{"formula": "Al5AsTe3Se", "sg": "Imm2", "xc": "PET-OMAD-S (machine-learned potential)", "volume [Å³ per atom]": 22.0}
{"formula": "tetragonal La5Zn2Sn", "sg": "I4/mcm, no. 140", "xc": "DFT (r2SCAN)", "nearest neighbours (La–Zn) [Å]": 3.16, "nearest neighbours (La–Sn) [Å]": 3.33}